DFT results

1. Lu2ZnS4 (space group Pnma): DFT (r2SCAN) conduction-band effective mass along b 0.43 m_0, conduction-band effective mass along a 0.48 m_0, electron mass parallel to the c-axis 2.4 m_0
2. MnPSe3 (space group R-3, #148): r2SCAN+rVV10 effective mass of electrons in the (001) plane 0.73 m_0
3. Pb2IrF8 (space group C2/m): DFT (r2SCAN) electron effective mass in a direction tilted 25 degrees from the c axis 17 m_0, electron effective mass along a direction 17° from [101] 24 m_0, conduction-band effective mass along b 30 m_0
4. K3Er2YS6 (space group C2/m, #12): r2SCAN+rVV10 conduction-band effective mass along a 0.49 m_0, conduction-band effective mass along b 0.49 m_0, electron effective mass perpendicular to the ab plane 0.71 m_0
5. CsHgBr3 (space group C2/c): r2SCAN+rVV10 electron effective mass at 10° from the a axis 0.41 m_0, me* at 10° from the ab-plane normal 0.51 m_0, conduction-band effective mass along b 0.56 m_0
6. CuTiO3 (space group P-1, #2): DFT (r2SCAN) electron effective mass along a direction 6° from [11−1] 2.0 m_0, electron effective mass in a direction tilted 19 degrees from the c axis 4.0 m_0, electron effective mass along a direction 22° from [1−11] 8.4 m_0
7. AgGe2AsS6 (space group C2/c, #15): DFT (r2SCAN) me* at 10° from the ab-plane normal 0.84 m_0, conduction-band effective mass along b 1.5 m_0, electron effective mass at 10° from the a axis 1.7 m_0
8. MoO3 (space group P63): DFT (r2SCAN) effective mass of electrons in the (001) plane 1.3 m_0, electron mass parallel to the c-axis 1.2 m_0
9. ZrSnF6 (space group P2/c): r2SCAN+rVV10 electron effective mass in a direction tilted 3 degrees from the c axis 0.68 m_0, effective mass of electrons at an angle of 3° to the normal of the (100) plane 2.1 m_0, conduction-band effective mass along b 11 m_0
10. AcMnAsO6 (space group P312): r2SCAN+U effective mass of electrons in the (001) plane 14 m_0, electron mass parallel to the c-axis 7.6 m_0
11. BaCrF5 (space group C2/c, #15): r2SCAN+U electron mass parallel to the c-axis 0.72 m_0, conduction-band effective mass along b 37 m_0
12. Eu(SH)I (space group P63mc, #186): r2SCAN+rVV10 effective mass of electrons in the (001) plane 0.62 m_0, electron mass parallel to the c-axis 0.80 m_0
13. LiH2Cl (space group Amm2, #38): r2SCAN+rVV10 conduction-band effective mass along b 0.79 m_0, conduction-band effective mass along a 1.2 m_0, electron mass parallel to the c-axis 1.2 m_0
14. BaMgF6 (space group C2/m, #12): DFT (r2SCAN) electron effective mass in a direction tilted 21 degrees from the c axis 3.3 m_0, conduction-band effective mass along b 6.3 m_0, electron effective mass along a direction 8° from [101] 28 m_0
15. AgAuF4 (space group Fddd): DFT (r2SCAN) conduction-band effective mass along a 3.6 m_0, electron mass parallel to the c-axis 5.2 m_0, conduction-band effective mass along b 15 m_0
16. Sr4CaFe2O6S2 (space group P-4m2, #115): DFT (r2SCAN) effective mass of electrons in the (001) plane 10 m_0
17. K2Pb3Br8 (space group C2/m): r2SCAN+rVV10 conduction-band effective mass along b 0.34 m_0, electron effective mass in a direction tilted 3 degrees from the c axis 0.57 m_0, effective mass of electrons at an angle of 3° to the normal of the (100) plane 1.3 m_0
18. KS2F9 (space group P-1, #2): r2SCAN+rVV10 electron effective mass me* (19° off the b-axis) 15 m_0, effective mass of electrons at an angle of 20° to the normal of the (100) plane 43 m_0
19. K4V(CN)6 (space group P21/c, #14): DFT (r2SCAN) electron effective mass in a direction tilted 2 degrees from the c axis 1.1 m_0, effective mass of electrons at an angle of 2° to the normal of the (100) plane 3.0 m_0
20. RbNTeO3F4 (space group P-1, #2): DFT (r2SCAN) electron effective mass along a direction 9° from [1−11] 3.6 m_0, electron effective mass along a direction 15° from [1−1−1] 12 m_0, electron effective mass along a direction 15° from [110] 48 m_0
21. FrAgCu2Cl4 (space group I222): r2SCAN+rVV10 conduction-band effective mass along a 0.48 m_0, conduction-band effective mass along b 0.62 m_0, electron mass parallel to the c-axis 0.68 m_0
22. Mg3P2 (space group R-3c, #167): DFT (r2SCAN) effective mass of electrons in the (001) plane 0.74 m_0, electron mass parallel to the c-axis 0.46 m_0
23. Li2CN2 (space group I4/mmm, #139): DFT (r2SCAN) effective mass of electrons in the (001) plane 0.55 m_0, electron mass parallel to the c-axis 2.7 m_0
24. KLiCd3O4 (space group Cm, #8): DFT (r2SCAN) electron effective mass in a direction tilted 11 degrees from the c axis 0.27 m_0, conduction-band effective mass along b 0.29 m_0, effective mass of electrons at an angle of 11° to the normal of the (100) plane 0.31 m_0
25. LaUO4 (space group R-3m, #166): r2SCAN+U effective mass of electrons in the (001) plane 10 m_0
26. La2BiAs3 (space group Imm2, #44): r2SCAN+rVV10 conduction-band effective mass along a 0.16 m_0, electron mass parallel to the c-axis 0.17 m_0, conduction-band effective mass along b 8.6 m_0
27. CeRhSi (space group Pnma, #62): DFT (r2SCAN) conduction-band effective mass along a 1.7 m_0, conduction-band effective mass along b 2.2 m_0, electron mass parallel to the c-axis 3.2 m_0
28. Sr2IrNbO6 (space group P21/m, #11): DFT (r2SCAN) electron effective mass along [101] 0.76 m_0, conduction-band effective mass along b 1.1 m_0, electron effective mass along a direction 2° from [10−1] 2.4 m_0
29. Ni2Mn3W(PO4)6 (space group P1, #1): r2SCAN+U electron effective mass along [11−1] 1.1 m_0, electron effective mass along a direction 11° from [1−11] 3.7 m_0, electron effective mass along a direction 11° from [1−1−1] 9.0 m_0
30. CaPb3Br8 (space group R-3m, #166): r2SCAN+rVV10 effective mass of electrons in the (001) plane 0.33 m_0, electron mass parallel to the c-axis 17 m_0
31. FrLi3Te2 (space group C2/m, #12): r2SCAN+rVV10 electron effective mass in a direction tilted 21 degrees from the c axis 0.49 m_0, electron effective mass along a direction 13° from [101] 0.58 m_0, conduction-band effective mass along b 0.63 m_0
32. C13H9MnNO5 (space group Imma, #74): r2SCAN+rVV10 conduction-band effective mass along b 2.6 m_0, electron mass parallel to the c-axis 6.8 m_0, conduction-band effective mass along a 11 m_0